First-principles data

* GaO5V2(010) (P-1, No. 2), terminated by 2 O over 2 O and GaVO2: r2SCAN local magnetic moment of the topmost V atoms 0.81 μ_B
* Ca2TaPt3Ge4 (P-4m2): r2SCAN average atomic basin volume of calcium from Bader analysis 13.5 Å³, average atomic basin volume of tantalum from Bader analysis 16.7 Å³, average atomic basin volume of platinum from Bader analysis 25.1 Å³, average atomic basin volume of germanium from Bader analysis 17.9 Å³
* In4Ru2SnZn (P42/m, No. 84), temperature: 600, bands: hse06, carriers: holes, doping: 19: phonons at Γ and the response to a field (r²SCAN) total (electronic + ionic) dielectric constant passed to AMSET 36.5, effective polar-mode energy Epo 23 meV
* InNbNiSe3 (P21/m, No. 11): r2SCAN EFG Vzz (Ni) 2.11 ×10²¹ V/m², nickel electric field gradient (EFG) asymmetry parameter 0.28, Ni quadrupolar coupling constant CQ (absolute value) 8.27 MHz, highest NQR transition frequency for Ni 4.19 MHz, EFG Vzz (In) 4.97 ×10²¹ V/m², indium electric field gradient (EFG) asymmetry parameter 0.93
* CdI2-type titanium dichloride (P-3m1, No. 164): r²SCAN+U+rVV10 bulk elastic modulus 22 GPa
* MoNbTi (Fmm2, No. 42): r2SCAN reflectance at a wavelength of 450 nm 55 %, reflectance at a wavelength of 550 nm 59 %, reflectance at a wavelength of 633 nm 61 %, reflectance at a wavelength of 650 nm 62 %
* HfZr2 (P6/mmm, No. 191): PET-OMat-S (machine-learned potential) (remark: without LO-TO splitting) highest optical phonon frequency at Γ 120 1/cm
* glassy silicon magnesium oxynitride (Si0.86Mg0.14O1.697N0.108): r2SCAN (remark: a learned potential made the glass) formation energy E_f -2.767 eV/atom
* glassy Sb0.53Te0.28S0.19: r²SCAN+rVV10 (remark: a learned potential made the glass; its conductivities tend to be high) Cahill-Pohl minimum thermal conductivity at 300 K 0.26 W/mK, high-temperature k_min from the Cahill model 0.27 W/mK, longitudinal sound velocity 2.34 km/s, transverse sound velocity 1.27 km/s
* FeZrTe (F-43m), at 300 K: r2SCAN ω at 50% κph accumulation (100 nm grains) 122 1/cm, ω at 90% κph accumulation (100 nm grains) 192 1/cm
* MoCo2Rh (Ama2): r2SCAN EFG Vzz (Mo) -3.09 ×10²¹ V/m², molybdenum electric field gradient (EFG) asymmetry parameter 0.98, Mo quadrupolar coupling constant CQ (absolute value) 1.64 MHz, highest NQR transition frequency for Mo 0.436 MHz, EFG Vzz (Rh) 4.37 ×10²¹ V/m², rhodium electric field gradient (EFG) asymmetry parameter 0.63
* Sr2BiAlS5 (Cmc21): r2SCAN number of 6s electrons per bismuth atom in filled states 2.0, bismuth 6s band centre (filled states only, valence band top at zero) -9.69 eV, number of 6p electrons per bismuth atom in filled states 2.2, number of 3p electrons per aluminum atom in filled states 1.7, number of 3p electrons per sulfur atom in filled states 5.0, sulfur 3p band centre (filled states only, valence band top at zero) -2.03 eV
* ordered Ge0.5Si0.5C (P-4m2, No. 115), biaxial ε∥ = +3%, (001) plane: PBEsol on HSE06 bands with spin–orbit coupling (remark: doubtful) isotropic average of the electron mobility at T = 300 K 507.9 cm2/V·s, average electron mobility in the strained plane at 300 K 694.5 cm2/V·s, electron mobility μe normal to the strain plane at 300 K 134.6 cm2/V·s, hole mobility μh at 300 K (averaged over directions) 130.7 cm2/V·s, average μh in the strain plane at 300 K 125.0 cm2/V·s, hole mobility perpendicular to the strained plane at 300 K 142.0 cm2/V·s
* beta-calcium nitride, carbon at the nitrogen position (C_{N}): r²SCAN with HSE06 band edges E_ZPL (hole capture, initial charge -1) 1.48 eV, Franck–Condon relaxation energy on hole trapping by the -1 charge state 0.46 eV, average vibrational quantum for hole capture by a center of charge -1 36 meV, lower bound on the Huang–Rhys factor S for hole capture in charge state -1 12.9, classical activation energy for non-radiative capture of a hole by the defect with charge -1 0.56 eV, PL band maximum ħω_max for radiative capture of a VBM hole in charge state -1 1.02 eV
* AcCu3F12Tl2 (R-3m, No. 166): r2SCAN density of states at the Fermi level with spin-orbit coupling 0.04 per eV per atom
* Al2GaNiPt2Ti3 (Amm2, No. 38): r2SCAN density of states at the Fermi level with spin-orbit coupling 0.27 per eV per atom
* AsBi3Y4 (Cmmm, No. 65): r²SCAN+rVV10 N(EF) 0.12 per eV per atom
* diamond cubic silicon (Fd-3m, No. 227), hydrogen in an interstitial position paired with substitutional palladium (H_{i}–Pd_{Si}): HSE06 (+1/0) level relative to the valence band maximum 0.45 eV, (+1/0) level's depth below the conduction band minimum 0.70 eV, (0/-1) level relative to the valence band maximum 0.80 eV, (0/-1) level's depth below the conduction band minimum 0.34 eV
* Ca2Y2In3 (R-3m): r2SCAN unscreened Drude plasma energy 2.55 eV, minimum unscreened ħω_p over polarizations 2.43 eV, lowest plasmon excitation energy 11.51 eV, localized surface plasmon resonance quality factor −ε1/ε2 at 633 nm 0.14, solar absorptance of an opaque sample 46 %, visible light transmission (VLT) through a 10 nm film 30 %
* crystalline TaAlN2/ZrO2, interfacial oxygen 4.5 nm⁻²: r²SCAN with HSE06 band edges (remark: a learned potential made the glass; doubtful) hole injection barrier 4.166 eV
* Zr3AgO (Pm-3m): r2SCAN plasma energy ħω_p 3.67 eV, √⟨v_F²⟩ 3.39 ×10⁵ m/s, ρ0 × λ 13.7 ×10⁻¹⁶ Ω m², spin polarization P of the electric current -24 %
* F-43m GaP(110) on Fd-3m La2Hf2O7(110): r²SCAN+rVV10 with HSE06 band edges band offset VBM(GaP) − VBM(La2Hf2O7) 2.62 eV, band offset CBM(GaP) − CBM(La2Hf2O7) -1.07 eV
* Co13Ir3 (Cmm2, No. 35): PBEsol heat of formation 0.03 eV/atom
* thorium monosulfide (Fm-3m, No. 225), helium in an interstitial position (He_{i}): r2SCAN (remark: in a cell of 16 atoms) Eb of one added He atom -2.21 eV, ΔV_rel(He_i) 6.5 Å³
* OsRuSb4 (P2/m, No. 10): r2SCAN energy above hull (E_hull) 0.0 meV/atom, cohesive energy Ec 4.27 eV/atom, theoretical density 9.97 g/cc, formation energy with SOC -0.167 eV/atom
* BaNiO4Pd (Imma, No. 74): r²SCAN+U shifted to the HSE06 gap calculated offset of the absorption onset above the band gap 0.43 eV, threshold energy for direct absorption of 10 per micrometer 3.01 eV, α_direct at λ = 589 nm 0.00 per μm, ideal solar cell efficiency for a 0.5 μm thick absorber with direct absorption only 11.5 %
* C2PTa3 (P63/mmc, No. 194): r2SCAN CIE 1976 lightness 85, color coordinate a* 0.00, yellowness (b*) 6, C* (CIELAB color) 7
* AsRhS(100) (Pca21, No. 29), terminated by AsS over 2 Rh: r2SCAN perpendicular relaxation of the outermost sulfur atoms away from the slab's central plane -0.05 Å, perpendicular relaxation of the outermost arsenic atoms away from the slab's central plane -0.04 Å
* AlMoO4 (Cmmm, No. 65): r²SCAN+U largest sphere-integrated spin magnetisation 0.52 μ_B
* K3Na3GeI8 (R-3m): r²SCAN+rVV10 iodine 5p band centre (filled states only, valence band top at zero) -1.35 eV
* F2OSn (Pca21, No. 29): r²SCAN+rVV10 and r²SCAN frequency of the strongest IR mode 480 1/cm, maximum IR mode intensity 356 km/mol, summed IR intensity ΣI_IR 1467 km/mol, ωLO,max 709 1/cm
* Au3InSn2 (I4/mmm, No. 139): r2SCAN ρλ product along the least favorable axis 8.27 ×10⁻¹⁶ Ω m²